{"formula": "W2IrRu", "sg": "I4/mmm", "xc": "PBEsol+DMFT", "electronic heat capacity coefficient γ [mJ/(mol K²)]": 7.540}
{"formula": "Ta6FeBi2", "sg": "P-62m", "case": "using the Ta6FeSb2 cell parameters", "xc": "PBEsol+DMFT", "electronic heat capacity coefficient γ [mJ/(mol K²)]": 13.248}
{"formula": "AgNi2VS4", "sg": "P-42m", "case": "under uniaxial strain of -1.2% in the [110] direction", "xc": "PBEsol+DMFT", "electronic heat capacity coefficient γ [mJ/(mol K²)]": 66.280}
{"formula": "Zr2Ir2CoNiAl2", "sg": "P-4m2", "xc": "PBEsol+DMFT", "electronic heat capacity coefficient γ [mJ/(mol K²)]": 23.808}
{"formula": "CrIr", "sg": "P4/mmm", "xc": "PBEsol+DMFT", "electronic heat capacity coefficient γ [mJ/(mol K²)]": 5.802}
{"formula": "SrCo2Sb2", "sg": "I4/mmm", "xc": "PBEsol+DMFT", "electronic heat capacity coefficient γ [mJ/(mol K²)]": 30.470}
{"formula": "YCo4Ga", "sg": "F-43m", "xc": "PBEsol+DMFT", "electronic heat capacity coefficient γ [mJ/(mol K²)]": 81.42}
{"formula": "CoGe2", "sg": "Cmce", "case": "[001], [100] shear strain component = +5.4%", "xc": "PBEsol+DMFT", "electronic heat capacity coefficient γ [mJ/(mol K²)]": 3.264}